crystal	symmetry	system	method	remark	result	experimental value
ThCr2Si2-type LaCo2Si2	-	-	r2SCAN	-	maximum local magnetic moment 0.76 μ_B; saturation magnetization 0.00 T; magnitude of the spin polarization at the Fermi level 0.0 %; lowest energy among non-FM spin configurations, referenced to FM -25 meV per magnetic atom	-
LiCa4Sb2N	No. 119	-	r2SCAN	-	electron DOS mass 0.58 m_0; smallest principal value of the conduction-band effective mass tensor 0.28 m_0; heaviest principal electron mass 2.63 m_0; energy of the next band above the CBM at the same k-point, relative to the CBM 0.30 eV; m*_DOS,h 0.62 m_0; lowest hole effective mass in any crystal direction 0.32 m_0	-
CsCaBi	P4/nmm	-	HSEsol	-	calculated energy gap 1.63 eV	-
Ge5SiN8	I-4	neutral Ge vacancy (site 1 of 2), 28-atom cell	PBE	doubtful	largest on-site spin moment 0.263 μ_B	-
Rb4Au3Cl	No. 229	-	r2SCAN+rVV10	-	ΔH_f -0.73 eV/atom	-
Rb2MgSiS4	No. 122	-	HSE06	-	calculated energy gap 3.41 eV	-
BaMoS4	No. 88	-	r2SCAN	-	cell volume per atom 28.7 Å³/atom	-
EuMgHF3	No. 36	-	HSE06	-	HSE06 band gap 3.63 eV	-
B1 CaS	-	-0.8% biaxial strain in the (111) plane	GW (G0W0@PBE)	-	calculated energy gap 4.03 eV	unstrained CaS (NaCl type, Fm-3m): band gap = 4.43 eV (single crystal, 2 K, indirect, X conduction band to Γ valence band)
BaOsCl6	No. 166	-	r2SCAN+rVV10	-	maximum local magnetic moment 1.15 μ_B; saturation magnetization 0.00 T; lowest energy among non-FM spin configurations, referenced to FM -17 meV per magnetic atom	-
Rb2Ti3O7	No. 12	-	r2SCAN	-	calculated smallest valence-to-conduction band separation at the same k-point 3.37 eV	-
CsCl-type ScRu	-	-	r2SCAN+rVV10	-	magnetization M 0.00 μ_B/atom	-
Ruddlesden–Popper LiYTiO4	No. 113	-	HSE06	-	calculated energy gap 4.12 eV	-
CsEuCl3	Pnma	-	r2SCAN+rVV10	-	volumetric mass density 3.82 g cm⁻³; energy relative to the most stable decomposition products 4 meV per atom; cohesive energy (E_coh) 4.06 eV/atom	-
zinc blende SiC	-	+1.5% biaxial strain in the (110) plane	RPBE	-	calculated energy gap 1.29 eV	unstrained SiC (3C, F-43m): band gap = 2.3 eV (indirect)
Tl3BO3	No. 176	-	r2SCAN	-	maximum eigenvalue of the hole effective-mass tensor 1.39 m_0; splitting between the top two valence bands at the VBM 1.21 eV; smallest splitting between the lowest and next conduction bands near the conduction band minimum 0.18 eV; smallest separation ΔE_min to the next band for near-edge hole states 0.93 eV	-
TaRhCo2	No. 123	-	PBE	-	N(E) within ~0.2 eV of E_F 0.829 states/eV per atom; average electron speed at the Fermi level 3.091 10⁵ m/s	-
Dy3TiBi5	No. 193	-	r2SCAN+rVV10	-	cell volume per atom 26.7 Å³/atom	-
SbSeI	No. 156	-	r2SCAN+rVV10	-	volumetric mass density 5.53 g cm⁻³; cohesive energy (E_coh) 2.64 eV/atom	SbSeI (Pnma): density = 5.88 g/cm³ (298 K, X-ray)
Cd3ZnS2Se2	Pm	-	PBE	-	electron band mass 0.09 m_0	-
wurtzite ZnO	No. 186	+1.2% biaxial strain in the (0001) plane	PBEsol	-	calculated direct band gap 0.735 eV	unstrained ZnO (P63mc): band gap = 3.2 eV (bulk)
LiMg3	No. 225	-	PBEsol	-	ΔH_f -0.03 eV/atom	-
Mo3Ru	No. 223	-	r2SCAN	-	volumetric mass density 10.60 g cm⁻³; energy relative to the most stable decomposition products 72 meV per atom; cohesive energy (E_coh) 5.74 eV/atom; density of states at the Fermi level 1.00 per eV per atom	-
rhombohedral YOCl	-	-	HSE06	-	calculated energy gap 5.78 eV	-